C8H18N4O6 in #14 by r2SCAN+rVV10 shifted to the HSE06 gap => E_onset (direct absorption, α = 1/μm) 5.24 eV, calculated optical absorption onset relative to Eg 0.68 eV, E_onset (direct absorption, α = 10/μm) 6.64 eV, coefficient of direct absorption for 589 nm light 0.00 per μm, maximum theoretical PV efficiency for a 0.5-micrometer-thick absorber (direct absorption only) 0.0 %
Ca2SiS4 in #62 by r2SCAN shifted to the HSE06 gap => E_onset (direct absorption, α = 1/μm) 4.67 eV, calculated optical absorption onset relative to Eg 0.42 eV, E_onset (direct absorption, α = 10/μm) 5.09 eV, coefficient of direct absorption for 589 nm light 0.00 per μm, maximum theoretical PV efficiency for a 0.5-micrometer-thick absorber (direct absorption only) 0.0 %
Ba5Re3O15Cl in #185 by r2SCAN shifted to the HSE06 gap => E_onset (direct absorption, α = 1/μm) 4.19 eV, calculated optical absorption onset relative to Eg 0.07 eV, E_onset (direct absorption, α = 10/μm) 4.82 eV, coefficient of direct absorption for 589 nm light 0.00 per μm, maximum theoretical PV efficiency for a 0.5-micrometer-thick absorber (direct absorption only) 0.0 %
C8H8CdN6S2 in #14 by r2SCAN+rVV10 shifted to the HSE06 gap => E_onset (direct absorption, α = 1/μm) 5.59 eV, calculated optical absorption onset relative to Eg 0.19 eV, E_onset (direct absorption, α = 10/μm) 5.70 eV, coefficient of direct absorption for 589 nm light 0.00 per μm, maximum theoretical PV efficiency for a 0.5-micrometer-thick absorber (direct absorption only) 0.0 %